DFT results

At the r2SCAN meta-GGA level, InGaAs2 (space group Cmmm) shows a mean separation ⟨d⟩ between gallium and its 4 closest neighbors of 2.476 Å. At the r2SCAN+rVV10 level, AgCuIn2Te4 (space group I-4) shows a K0 of 48 GPa. According to r2SCAN+SOC, MnFe3Co4 (space group Im-3m) has a local orbital moment on Mn for spin quantisation along the a axis of 0.007 μB, a local orbital moment on Fe for spin quantisation along the a axis of 0.043 μB and a local orbital moment on Co for spin quantisation along the a axis of 0.056 μB. According to r2SCAN meta-GGA, Mg3GaSn2 (space group Cmmm) has an interband ε2 at 3 eV of 12 and an interband ε2 at 5 eV of 2.3. At the r2SCAN+rVV10 level, InAsSe (space group Pnma) shows a frequency of the highest phonon mode of 261 cm^-1, a mean phonon frequency of 137 cm^-1, a Debye temperature ΘD based on the mean phonon frequency ⟨ω⟩ of 263 K, a largest phonon band gap of 22 cm^-1, an E_ZPE of 25.5 meV per atom and a specific isochoric heat capacity cv at T = 298 K of 0.266 J/g·K. According to N12, LuYO3 (space group P21/m) has a me* of 0.57 m0. At the r2SCAN meta-GGA level, MgIn19 (space group P4/mmm) shows an In 5s partial density of states at the Fermi level per eV per In atom of 0.13 and an In 5p partial density of states at the Fermi level per eV per In atom of 0.28. According to MACE-MPA-0+D3(BJ) (machine-learned potential), CuHg2BS4 (space group I-4) has a mean atomic volume of 18.9 Å³ per atom. At the r2SCAN meta-GGA level, Ti2Co2Ga (space group P4/mbm) shows a N(EF) of 0.88 per eV per atom. According to HSE06 hybrid DFT, a (100)-oriented surface of SrAs (space group Immm) (9.1 Å thin film) has an E_vac − E_CBM of 2.37 eV. At the r2SCAN meta-GGA level, Zr3S (space group Cmcm) shows an energy below which phonons contribute half of the electrical resistivity at 77 K of 16 meV. At the r2SCAN meta-GGA level, Ca2PdCuSb2 (space group P-6m2) shows a Ca 3d partial density of states at the Fermi level per eV per Ca atom of 0.14, a Pd 4d partial density of states at the Fermi level per eV per Pd atom of 0.33, a Cu 3d partial density of states at the Fermi level per eV per Cu atom of 0.099, a Sb 5s partial density of states at the Fermi level per eV per Sb atom of 0.011 and a Sb 5p partial density of states at the Fermi level per eV per Sb atom of 0.42. According to r2SCAN+rVV10, a TiO2(110) [P42/mnm]/SrAu2O4(112) junction has an ideal work of separation (W_sep) of 1.54 J/m^2, a shortest film–substrate distance of 1.67 Å and an interface dipole potential step ΔV of -0.808 eV. At the r2SCAN meta-GGA level, NaYP2O7 (space group P21) shows a C46 of -1.3 GPa. According to r2SCAN meta-GGA, Zr3TaMo2B2CN3 (space group Amm2) has a density of 8.82 g/cm3, a decomposition energy ΔEd (compound minus competing phases) of 45 meV per atom, a cohesive energy of 7.14 eV/atom and a density of states at the Fermi level of 0.27 per eV per atom. According to r2SCAN+D3(BJ), TiReS3Se (space group P3m1) (remark: without LO-TO splitting) has a maximum zone-center phonon frequency (no LO-TO splitting) of 416 cm^-1.